| compound | symmetry | system | functional | remark | result |
|---|---|---|---|---|---|
| HfZrTi2Ni4Si4 | Cm | +2.4% uniaxial strain along [100], other dimensions held | v2-sregTM | - | theoretical band-gap energy 0.00 eV |
| Li6NI2Br | I4/m | - | HSE06 | - | theoretical minimum direct band gap 3.67 eV; bandgap calculated with spin–orbit coupling (SOC) 3.53 eV; theoretical direct gap E_g,dir with spin-orbit coupling included 3.60 eV |
| Ca₂VN₃ | Cmc2₁ | - | r²SCAN | - | C44 71.2 GPa; C55 64.0 GPa; C66 25.2 GPa |
| interface between crystalline Mo₃HfN₄ and a-Al₂O₃, with 2 O/nm² at the interface | - | - | r2SCAN with HSE06 band edges | a learned potential made the glass; doubtful | Schottky barrier Φ_p 3.891 eV |
| PtIn6 | P4/mmm | - | PBEsol | - | mean atomic volume 24.0 Å³ per atom |
| (1 0 5) FeCo₂Ni₂ surface | I4/mmm | - | RPBE | - | O adsorption energy (RPBE) -0.29 eV |
| SrAu₃Ge₂ | C2/m | - | r²SCAN | - | interband contribution to ε_2 at 0.5 eV 68; interband contribution to ε_2 at 0.75 eV 36; interband contribution to ε_2 at 1 eV 27; interband contribution to ε_2 at 1.25 eV 22; interband contribution to ε_2 at 1.5 eV 19; interband contribution to ε_2 at 2 eV 17 |
| CaMnIn₅ | P4/mmm | - | r²SCAN | - | n(Mn 3d) per atom summed over filled states 5.6; barycentre of the filled part of the Mn 3d band referenced to the Fermi energy -3.24 eV; n(In 5s) per atom summed over filled states 1.3; barycentre of the filled part of the In 5s band referenced to the Fermi energy -5.39 eV; n(In 5p) per atom summed over filled states 2.2; barycentre of the filled part of the In 5p band referenced to the Fermi energy -2.97 eV |
| NaMoSbO₅ | P2₁/c | - | r²SCAN | - | electron band mass 4.80 m₀ |
| LiPrO₂ | P2₁/c | substitutional F on the O site, 4e site (0.07, 0.63, 0.8) | HSE06 | further charges may be stable; 4f levels left out | (+/0) defect level above the top of the valence band 4.56 eV; (+/0) defect level below the bottom of the conduction band 0.39 eV |
| CaSiAs₂ | I4̄2d | - | r²SCAN | - | V_zz(Ca) 3.41 ×10²¹ V/m²; calcium electric field gradient (EFG) asymmetry parameter 0.00; size of the Ca NMR quadrupolar coupling C_Q 3.37 MHz; highest ν_NQR(Ca) 0.722 MHz; V_zz(Si) 2.24 ×10²¹ V/m²; silicon electric field gradient (EFG) asymmetry parameter 0.00 |
| HfTiRh | P4/nmm | - | r²SCAN | - | shear elastic modulus 73.4 GPa; E 192 GPa; Poisson coefficient 0.31; crystallographic density D_x 10.8 g/cm³; bulk modulus B 164 GPa; A_U 0.20 |